Calculated properties

thorium iron germanide (ThFe2Ge2) in I4/mmm, silicon atom occupying a germanium lattice site (Si_Ge), substituted fraction x = 1/10 / DFT (r2SCAN) / ΔE_sub: -0.56 eV
amorphous Si20S53Te27 / r2SCAN with HSE06's shift (remark: a learned potential made the glass) / refractive index at 1550 nm: 2.525
MgVIr2 intermetallic in P4/mmm / r2SCAN + spin-orbit coupling / orbital moment per V atom (M ∥ c): 0.062 μB / orbital magnetic moment of vanadium with spins along the a axis: 0.020 μB
strontium ruthenium rhodium silicide (SrRuRhSi2) in I-4m2, (100) surface plane, 8.3 Å thick / DFT (PBEsol) / γ_surf: 1.88 J/m^2
HgAu2SiSSe3 in Cm / DFT (r2SCAN) / lowest zone-centre optic mode frequency (negative when imaginary): 17.45 cm⁻¹
lanthanum chromium zirconium nitride (LaCrZr2N4) in Cmcm / DFT (r2SCAN) / La 5d partial density of states at the Fermi level per eV per La atom: 0.16 / La 4f partial density of states at the Fermi level per eV per La atom: 0.082 / Cr 3d partial density of states at the Fermi level per eV per Cr atom: 0.65 / Zr 4d partial density of states at the Fermi level per eV per Zr atom: 0.35 / N 2p partial density of states at the Fermi level per eV per N atom: 0.080
HfNiGa2 in I4mm / DFT (r2SCAN) / Hf 5d partial density of states at the Fermi level per eV per Hf atom: 0.63 / Ni 3d partial density of states at the Fermi level per eV per Ni atom: 0.33 / Ga 4s partial density of states at the Fermi level per eV per Ga atom: 0.022 / Ga 4p partial density of states at the Fermi level per eV per Ga atom: 0.13
RbFeNpN3 in P-1 / hybrid DFT (HSE06) / theoretical direct band gap: 1.68 eV